Calculated properties

Ca₅Au₂Cd (I4/mcm, No. 140)
functional: r2SCAN meta-GGA
V/N: 29 Å³ per atom

GdOI (P4/nmm, No. 129)
functional: r²SCAN+rVV10
CBM effective mass: 4.30 m₀

ordered Mg₀.₂₅Hg₀.₂₅Zn₀.₅Se (I4̄2m, No. 121)
functional: r²SCAN+D4
orientationally averaged electronic relative permittivity εr,∞: 6.522
directionally averaged long-wavelength refractive index: 2.554

SnF₄ (I4₁/a, No. 88), at 600 K
functional: r2SCAN meta-GGA
lattice thermal conductivity κL: 2.2 W m-1 K-1
isotopically pure lattice thermal conductivity: 2.2 W m-1 K-1
lattice thermal conductivity including grain-boundary scattering (100 nm grains): 2.0 W m-1 K-1
phonon thermal diffusivity Dph: 0.67 mm²/s
constant-volume volumetric heat capacity ρc_v: 3.33 MJ/(m³ K)
heat-capacity-weighted anharmonic linewidth (% of frequency): 7.1